DFT results

triclinic ordered BaSb0.5As1.5Bi (space group P1); r2SCAN meta-GGA; avg. distance from Sb to its 2 NNs 2.773 Å